- tetragonal Al4AuPt3La2 (P-4m2, No. 115): DFT-r2SCAN La 5d electron count per atom (filled states) 2.1, lanthanum 5d band centre (filled states only, Fermi level at zero) -2.52 eV, La 4f electron count per atom (filled states) 0.2, lanthanum 4f band centre (filled states only, Fermi level at zero) -2.00 eV, Pt 5d electron count per atom (filled states) 9.0, platinum 5d band centre (filled states only, Fermi level at zero) -3.65 eV
- orthorhombic Pt2Ni5V (Pbam, No. 55): DFT-r2SCAN V 3d electron count per atom (filled states) 3.9, vanadium 3d band centre (filled states only, Fermi level at zero) -2.74 eV, Ni 3d electron count per atom (filled states) 8.8, nickel 3d band centre (filled states only, Fermi level at zero) -2.08 eV, Pt 5d electron count per atom (filled states) 9.0, platinum 5d band centre (filled states only, Fermi level at zero) -4.34 eV
- triclinic C12H12F6N4Si (P-1, No. 2): r²SCAN+rVV10 Si 3p electron count per atom (filled states) 0.6, mean energy of the filled silicon 3p states measured from the valence band edge -5.36 eV, C 2p electron count per atom (filled states) 2.7, mean energy of the filled carbon 2p states measured from the valence band edge -4.80 eV, N 2p electron count per atom (filled states) 3.2, mean energy of the filled nitrogen 2p states measured from the valence band edge -6.06 eV
- triclinic C13H15Cl4N3O2Sn (P-1, No. 2): r²SCAN+rVV10 N 2p electron count per atom (filled states) 3.3, mean energy of the filled nitrogen 2p states measured from the valence band edge -5.66 eV, H 1s electron count per atom (filled states) 0.7, mean energy of the filled hydrogen 1s states measured from the valence band edge -5.90 eV, Sn 5s electron count per atom (filled states) 1.0, mean energy of the filled tin 5s states measured from the valence band edge -8.70 eV
- orthorhombic NaKSe (Pnma, No. 62): r²SCAN+rVV10 K 3p electron count per atom (filled states) 6.0, mean energy of the filled potassium 3p states measured from the valence band edge -13.34 eV, Se 4p electron count per atom (filled states) 5.4, mean energy of the filled selenium 4p states measured from the valence band edge -0.69 eV
- tetragonal NiCo5Ti4 (P4/mmm, No. 123): DFT-r2SCAN Ti 3d electron count per atom (filled states) 3.0, titanium 3d band centre (filled states only, Fermi level at zero) -2.33 eV, Co 3d electron count per atom (filled states) 7.8, cobalt 3d band centre (filled states only, Fermi level at zero) -2.57 eV, Ni 3d electron count per atom (filled states) 8.8, nickel 3d band centre (filled states only, Fermi level at zero) -2.35 eV
- orthorhombic AuNa2CsO2 (Pnnm, No. 58): DFT-r2SCAN Cs 5p electron count per atom (filled states) 5.9, mean energy of the filled cesium 5p states measured from the valence band edge -8.45 eV, Au 5d electron count per atom (filled states) 9.4, mean energy of the filled gold 5d states measured from the valence band edge -3.31 eV, O 2p electron count per atom (filled states) 5.2, mean energy of the filled oxygen 2p states measured from the valence band edge -1.72 eV
- LaNi3Zn2 (P6/mmm): DFT-r2SCAN Zn 3d electron count per atom (filled states) 9.9, zinc 3d band centre (filled states only, Fermi level at zero) -7.51 eV
- monoclinic RhFr3O3 (P21/m, No. 11): r²SCAN+rVV10 Rh 4d electron count per atom (filled states) 7.4, mean energy of the filled rhodium 4d states measured from the valence band edge -3.04 eV, O 2p electron count per atom (filled states) 5.0, mean energy of the filled oxygen 2p states measured from the valence band edge -3.73 eV
- orthorhombic SnMgBaS4 (Fdd2, No. 43): r²SCAN+rVV10 Ba 5p electron count per atom (filled states) 6.0, mean energy of the filled barium 5p states measured from the valence band edge -11.38 eV, Sn 5s electron count per atom (filled states) 1.2, mean energy of the filled tin 5s states measured from the valence band edge -7.74 eV, Sn 5p electron count per atom (filled states) 2.0, S 3p electron count per atom (filled states) 5.0
- HfOSCl6 (P21/c): r²SCAN+rVV10 Cl 3p electron count per atom (filled states) 5.3, mean energy of the filled chlorine 3p states measured from the valence band edge -1.56 eV
- rhombohedral FeLaO3: r²SCAN+U O 2p electron count per atom (filled states) 5.0, mean energy of the filled oxygen 2p states measured from the valence band edge -2.53 eV